Computed values

BeZnSi2P4 (space group #82), vacant Si site, 2b position, fractional coordinates 0, 0, 0.5 by HSE06 (remark: further charges may be stable) → transition level above valence band (+2/+1) 0.44 eV, transition level below conduction band (+2/+1) 1.53 eV, transition level above valence band (+1/0) 0.59 eV, transition level below conduction band (+1/0) 1.38 eV
Rb2NaInI4 (rubidium sodium indium iodide) (space group #10) by r2SCAN+rVV10 → energy above hull 38 meV/atom, cohesive energy 2.72 eV/atom, density 3.96 g/cm³, formation energy with spin-orbit coupling -1.301 eV/atom
Cs2GeTe2S (space group #12) by r2SCAN → volume 43.6 Å³/atom
C3H9Cl4SSb (space group #15) by r2SCAN+rVV10 → calculated least direct gap with spin-orbit coupling 3.11 eV
hexagonal Hf (10-10)/monoclinic Bi2In4S9 (100) interface by r2SCAN+rVV10 (remark: this method failed a lab check: work of separation) → work of separation 2.88 J/m²
SrMg3SiN4 (space group #88), substitutional Li impurity at the Sr site by r2SCAN with HSE06 band edges (remark: further charges may be stable) → unpaired electrons (charge 0) 1, unpaired electrons (charge -1) 0.00
Mg2ZrS4 (magnesium zirconium sulfide) (space group #91) by r2SCAN → energy above hull 22 meV/atom, cohesive energy 4.69 eV/atom, density 2.93 g/cm³
NaSr2GaP3 (sodium strontium gallium phosphide) (space group #12) by r2SCAN → energy above hull 0.0 meV/atom, cohesive energy 3.51 eV/atom, density 3.56 g/cm³